Computed values

We ran r²SCAN+rVV10 on Ba2S3Sr in Immm and found that its effective electron mass in the a direction is 0.41 m0, its electron effective mass me* along the c direction is 0.43 m0 and its electron effective mass along b is 0.50 m0.

When HgCdO2 in R-3m is calculated with r²SCAN, the electron effective mass in the ab plane is 0.43 m0 and the electron effective mass me* along the c direction is 0.24 m0.

When chromium oxytrifluoride (CrOF3) in P4_1 is calculated with r²SCAN+U, the electron effective mass in the ab plane is 9.8 m0 and the electron effective mass me* along the c direction is 9.9 m0.

When Ba3GeSe4 in Pmn21 is calculated with r²SCAN+rVV10, the electron effective mass me* along the c direction is 0.31 m0, the electron effective mass along b is 0.31 m0 and the effective electron mass in the a direction is 49 m0.

When As4Br16Ga4Hg11 in C2/m is calculated with r²SCAN+rVV10, the electron effective mass perpendicular to the ab plane is 0.16 m0, the effective electron mass in the a direction is 0.35 m0 and the electron effective mass along b is 0.37 m0.

When Ga4MgS7 in Pmn2_1 is calculated with r²SCAN, the effective electron mass in the a direction is 0.23 m0, the electron effective mass me* along the c direction is 0.39 m0 and the electron effective mass along b is 0.43 m0.

We ran r²SCAN+rVV10 on Ba3Br2O5Sc2 in I4/mmm and found that its electron effective mass in the ab plane is 0.51 m0 and its electron effective mass me* along the c direction is 2.2 m0.

We ran r²SCAN on NaCuCd2F8 in Cmmm and found that its effective electron mass in the a direction is 5.6 m0, its electron effective mass along b is 6.2 m0 and its electron effective mass me* along the c direction is 41 m0.

We ran r²SCAN+U+rVV10 on AlCl6V in C2/c and found that its electron effective mass along b is 8.5 m0 and its electron mass in a direction 4° away from the perpendicular to the b–c plane is 20 m0.

When Bi2O5S in P1 is calculated with r²SCAN, the effective mass of electrons at an angle of 41° to the crystallographic a axis is 0.45 m0, the effective electron mass at 38° to the b* axis is 0.80 m0 and the me* at 5° from c is 5.2 m0.

We ran r²SCAN on germanium oxide (GeO2) in P1 and found that its electron effective mass along a direction 7° from [101] is 0.42 m0, its electron effective mass along a direction 16° from [1−10] is 0.49 m0 and its electron effective mass along a direction 15° from [11−1] is 0.55 m0.

We ran r²SCAN+rVV10 on C20H18Cl4N8Pd2 in P-1 and found that its electron effective mass me* (3° off the b-axis) is 5.6 m0 and its effective mass of electrons at an angle of 19° to the crystallographic a axis is 22 m0.

When RbNa2PS4 in P-421c is calculated with r²SCAN+rVV10, the electron effective mass in the ab plane is 0.85 m0 and the electron effective mass me* along the c direction is 0.54 m0.

We ran r²SCAN+U on RbTiP2O7 in P21/c and found that its electron mass 6° off the ab-plane normal is 5.1 m0, its electron effective mass along b is 9.8 m0 and its effective mass of electrons at an angle of 6° to the crystallographic a axis is 21 m0.

We ran r²SCAN+rVV10 on C10H12O3 in P-1 and found that its electron effective mass me* (6° off the b-axis) is 1.2 m0, its electron mass 10° off the ab-plane normal is 2.8 m0 and its electron mass in a direction 11° away from the perpendicular to the b–c plane is 8.5 m0.

When K2PCl5 in I4mm is calculated with r²SCAN+rVV10, the electron effective mass in the ab plane is 0.62 m0 and the electron effective mass me* along the c direction is 0.92 m0.

We ran r²SCAN on Na2Se3Zr in C2/m and found that its electron mass in a direction 21° away from the perpendicular to the b–c plane is 0.62 m0, its electron effective mass along b is 0.81 m0 and its me* at 21° from c is 1.3 m0.

We ran r²SCAN on AgCaO12P3Ti in R3c and found that its electron effective mass in the ab plane is 3.0 m0 and its electron effective mass me* along the c direction is 2.9 m0.

When Eu2Si2O7 in Pnma is calculated with r²SCAN, the electron effective mass along b is 7.0 m0.

When BrMnO2Sr in Cmcm is calculated with r²SCAN+U, the electron effective mass me* along the c direction is 0.89 m0 and the effective electron mass in the a direction is 32 m0.

We ran r²SCAN on Cs3F6Tm in P-1 and found that its electron effective mass along a direction 18° from [11−1] is 0.45 m0, its electron effective mass along a direction 22° from [1−10] is 0.48 m0 and its me* at 15° from c is 0.56 m0.

We ran r²SCAN on ordered HgSn0.5Si0.5P2 in I-4 and found that its electron effective mass in the ab plane is 0.080 m0 and its electron effective mass me* along the c direction is 0.083 m0.

We ran r²SCAN+rVV10 on C12H8ClNO2S2 in P-1 and found that its electron effective mass along a direction 10° from [110] is 3.7 m0 and its electron effective mass along a direction 17° from [1−10] is 14 m0.

When yavapaiite-type BaGeO8P2 is calculated with r²SCAN, the electron effective mass along b is 0.47 m0, the me* at 29° from c is 0.74 m0 and the electron mass in a direction 29° away from the perpendicular to the b–c plane is 0.92 m0.

When CsO8S2Sc in P-3m1 is calculated with r²SCAN, the electron effective mass in the ab plane is 1.1 m0 and the electron effective mass me* along the c direction is 20 m0.

We ran r²SCAN on CsGaH3 in P-1 and found that its electron effective mass along a direction 11° from [01−1] is 0.42 m0, its electron effective mass along a direction 5° from [011] is 0.44 m0 and its electron mass in a direction 10° away from the perpendicular to the b–c plane is 0.69 m0.

When F7SiY in P2_1 is calculated with r²SCAN, the electron effective mass along b is 3.6 m0 and the effective electron mass in the a direction is 8.0 m0.

We ran r²SCAN on Ge7H8N2O15 in C2/c and found that its electron mass 5° off the ab-plane normal is 0.41 m0, its electron effective mass along b is 0.44 m0 and its effective mass of electrons at an angle of 5° to the crystallographic a axis is 0.45 m0.

When CuF6Rb2 in I4/mmm is calculated with r²SCAN, the electron effective mass in the ab plane is 10 m0 and the electron effective mass me* along the c direction is 5.9 m0.

When RbK3Tl4Cl8 in R-3m is calculated with r²SCAN+rVV10, the electron effective mass in the ab plane is 0.45 m0 and the electron effective mass me* along the c direction is 0.67 m0.

When Mg5P8 in C2/m is calculated with r²SCAN, the electron effective mass along b is 0.24 m0, the electron effective mass along a direction 12° from [10−1] is 0.30 m0 and the electron effective mass along a direction 6° from [101] is 0.43 m0.

We ran r²SCAN+rVV10 on Pa3TeBr7 in P3m1 and found that its electron effective mass in the ab plane is 4.7 m0.